Simulation summary

Q: What does DFT-PBEsol give for fcc Ti?
A: The conventional cell volume (4 atoms) is 66.34 Å³.

Task: estimate the DFT-r2SCAN result for HfTaNbON4 (Cmc2_1).
Answer: unit cell volume 421.4 Å³ and number of atoms in the cell 32

Task: estimate the DFT-r2SCAN result for Pb8Se7Te (C2/m).
Answer: cell volume V 964.4 Å³ and number of formula units Z 2

Task: estimate the DFT-r2SCAN result for InAl3As2Sb2 (R3m).
Answer: cell volume V (hexagonal axes, 24 atoms) 659.2 Å³

Task: estimate the PET-MAD-S 1.6 (machine-learned potential) result for InTiCN (R3m).
Answer: unit cell volume (hexagonal axes, 12 atoms) 137.8 Å³

Task: estimate the GFN1-xTB (tight binding) result for InAlPAs (P3m1).
Answer: unit-cell volume 94.99 Å³ and number of formula units Z 1

Task: estimate the PET-OMat-S (machine-learned potential) result for RuPdSi2 (Pmn2_1).
Answer: volume of the conventional unit cell (8 atoms) 113.6 Å³

Task: estimate the rev-vdW-DF2 result for PtNO2F6 (Cmmm).
Answer: volume of the conventional unit cell (20 atoms) 258.2 Å³

Q: What does SevenNet-l3i5 (machine-learned potential) give for BaCaSn2O6 (P4/mmm)?
A: The unit-cell volume is 140.6 Å³ and the number of formula units Z is 1.

Task: estimate the DFT-r2SCAN result for MgSc2O4 (Cmce).
Answer: cell volume V (28 atoms) 318.0 Å³

Q: What does DFT-r2SCAN give for Rh2WSn (Pmmn)?
A: The unit cell volume (8 atoms) is 125.4 Å³.

Q: What does DFT-r2SCAN give for Mn2CoInN (P4/mmm)?
A: The volume of the unit cell (5 atoms) is 64.00 Å³.

Task: estimate the DFT-HSE06 result for Mg4PdZn2 (R-3m).
Answer: cell volume V (hexagonal axes, 21 atoms) 395.4 Å³ and volume per atom 18.83 Å³

Task: estimate the PBE+D3(BJ) result for S (P3221).
Answer: unit cell volume (3 atoms) 71.51 Å³

Task: estimate the r²SCAN+U result for ZnWMoO4 (Ima2).
Answer: conventional cell volume (28 atoms) 333.5 Å³ and volume per atom 11.91 Å³

Q: What does DFT-r2SCAN give for Zr2O (P-3m1)?
A: The cell volume is 48.30 Å³ and the number of formula units Z is 1.

Task: estimate the DFT-r2SCAN result for Cu5MoO4 (C2/c).
Answer: cell volume V (Z = 4) 627.6 Å³ and volume per atom 15.69 Å³

Task: estimate the EAM (force field) result for AuCu3 (R-3m).
Answer: volume of the unit cell (hexagonal axes, Z = 3) 154.3 Å³

Q: What does DFT-r2SCAN give for CuCd2GaSe4 (I-4)?
A: The cell volume V (Z = 2) is 401.3 Å³.

Task: estimate the r²SCAN+D4 result for SbAsBr5F3 (P-1).
Answer: unit-cell volume (Z = 2) 555.8 Å³

Q: What does PET-OMAD-S (machine-learned potential) give for Cu4Zn2Si2Se7S (Pm)?
A: The conventional cell volume is 324.8 Å³ and the number of formula units Z is 1.

Q: What does MACE-MPA-0+D3(BJ) (machine-learned potential) give for BaSrScTaO6 (Cm)?
A: The unit cell volume is 274.6 Å³ and the number of formula units Z is 2.

Task: estimate the DFT-r2SCAN result for Ga2Te3 (Imm2).
Answer: unit cell volume 322.2 Å³ and number of atoms in the cell 10

Task: estimate the PET-MAD-S 1.6+D3(BJ) (machine-learned potential) result for MgPbSSe (P-6m2).
Answer: volume of the conventional unit cell 185.2 Å³ and number of atoms in the cell 8

Task: estimate the DFT-r2SCAN result for La2MgZn3Al4 (P-4m2).
Answer: conventional cell volume 208.0 Å³ and number of formula units Z 1

Q: What does DFT-r2SCAN give for CuAgAl (P21/m)?
A: The unit cell volume (6 atoms) is 86.82 Å³ and the volume per atom is 14.47 Å³.

Task: estimate the PET-OMat-S (machine-learned potential) result for AgLiIn2Se4 (I-4).
Answer: volume of the conventional unit cell (16 atoms) 448.4 Å³

Task: estimate the DFT-r2SCAN result for Na2Fe2TeSe3 (C2).
Answer: volume of the unit cell 448.0 Å³, number of formula units Z 2 and volume per atom 28.00 Å³

Q: What does DFT-r2SCAN give for Mg(SCN)2 (P21/c)?
A: The cell volume (Z = 2) is 265.6 Å³.

Task: estimate the DFT-r2SCAN result for TiRuOsAl (F-43m).
Answer: unit cell volume 223.7 Å³, number of formula units Z 4 and volume per atom 13.98 Å³

Q: What does vdW-DF-C09 give for Cu2PtNi (Pmmm)?
A: The unit cell volume is 48.78 Å³ and the number of formula units Z is 1.

Q: What does DFT-r2SCAN give for ε-Ti2N?
A: The cell volume is 73.62 Å³, the number of atoms in the cell is 6 and the volume per atom is 12.27 Å³.